Computed values

Crystal & Space group & Case & Functional & Remark & Substitution energy [eV] \\
\hline
ZrI$_2$Cl & Amm2 & point defect $\mathrm{S_{I}}$ (site 2 of 3), sublattice concentration 1/16 & HSE06+D3(BJ) & - & -0.16 \\
A15 Mo3Sn & Pm-3n & Y substituting for Mo, 1 in 24 & PBEsol & - & 0.44 \\
InAl2BN4 & P-42m & Sc substituting for In, 1 in 8 & optPBE-vdW & doubtful: it includes the strain energy of another functional's geometry & -3.29 \\
LaPt$_2$B$_2$C & I4/mmm & point defect $\mathrm{Ge_{C}}$, sublattice concentration 1/5 & PBEsol & - & 2.27 \\
CuNiIrS$_4$ & Imma & point defect $\mathrm{Al_{Ir}}$, sublattice concentration 1/4 & r2SCAN & - & -1.79 \\
ZnInSn & F$\bar{4}$3m & point defect $\mathrm{Li_{Zn}}$, sublattice concentration 1/8 & r2SCAN+SOC & doubtful: it includes the strain energy of another functional's geometry & -0.78 \\
ZrAgZnSn & Pmmm & point defect $\mathrm{Cd_{Sn}}$, sublattice concentration 1/8 & HSE06 & - & 0.79 \\
Sr$_8$RhAu$_2$ & C2/m & point defect $\mathrm{Pt_{Au}}$, sublattice concentration 1/6 & r2SCAN & - & -0.34 \\